DFT results

MgCdSe2 (magnesium cadmium selenide) (I-42d)
functional: r²SCAN+rVV10
shear modulus: 15.7 GPa
Young's modulus: 42.8 GPa
Poisson ratio: 0.36
density: 4.50 g/cm³
hydrostatic bulk modulus: 52.1 GPa
universal anisotropy index: 1.3

Ag2HfSeO6 (Fm-3m)
functional: mBJ
mean electron mass: 0.47 m_e